DFT results

| Formula | Symmetry | Functional | Remark | Result |
|---|---|---|---|---|
| hexagonal Ba2Ga3Ge | #187 | r²SCAN+rVV10 | - | net moment per formula unit 0.00 μB |
| Ba6PtTi5O18 | P3m1 | r²SCAN+rVV10 | - | total magnetic moment 0.00 μB per formula unit |
| CrB-type niobium monoboride | - | r²SCAN | - | magnetic moment 0.00 μB per formula unit |
| rhombohedral Sc3Zr2Mo4C9 | #166 | r²SCAN | - | magnetic moment per formula unit 0.00 μB |
| triclinic TiSi2O5 | #1 | r²SCAN+U | - | total spin moment 0.00 μB/formula unit |
| rhombohedral Pb2SnV6O18 | #160 | r²SCAN | - | magnetic moment per formula unit 0.00 μB |
| tetragonal Y5CS4 | #87 | GGA-PBEsol | - | magnetic moment 0.00 μB/formula unit |
| tetragonal ZnBeGe2N4 | #82 | B3LYP | - | total spin moment 0.00 μB per formula unit |
| monoclinic Cu2In2SiS6 | #9 | HSE | - | net magnetic moment 0.00 μB per formula unit |
| hexagonal Hf5Sb4 | #193 | r²SCAN | - | total magnetic moment 0.00 μB/formula unit |
| orthorhombic MnGeSSe | #31 | DFT-LDA | another spin order may be lower | net moment 4.86 μB/formula unit |
| TlMnF3 | Pm-3m | r²SCAN | not the ground state | total magnetic moment 5.0 μB per formula unit |